First-principles data

Within PBEsol+DMFT, intermetallic TiRhCo2 (No. 123) is found to have a Sommerfeld coefficient of 18.184 mJ/(mol K²).

intermetallic VAu (No. 123) (-3% uniaxial strain along [001]) was studied in PBEsol+DMFT, where its Sommerfeld coefficient equals 17.626 mJ/(mol K²).

vanadium oxide (V2O) (No. 164) (on the lattice of Ti2O) was studied in PBEsol+DMFT, where its Sommerfeld coefficient equals 24.744 mJ/(mol K²).

Within PBEsol+DMFT, cobalt silicide (Co4Si) (No. 87) (-0.5% uniaxial strain along [001]) is found to have a Sommerfeld coefficient of 35.375 mJ/(mol K²).

LiZnSc4Ni2 (P4/mmm) was studied in PBEsol+DMFT, where its Sommerfeld coefficient equals 14.656 mJ/(mol K²).

intermetallic CrIr5 (No. 123) was studied in PBEsol+DMFT, where its Sommerfeld coefficient equals 14.922 mJ/(mol K²).

ordered VS0.5Se0.5Te (No. 156) was studied in PBEsol+DMFT, where its Sommerfeld coefficient equals 23.436 mJ/(mol K²).

intermetallic MgNi2Ga (110) (No. 123) (4.1 Å film) was studied in PBEsol+DMFT, where its Sommerfeld coefficient equals 10.408 mJ/(mol K²).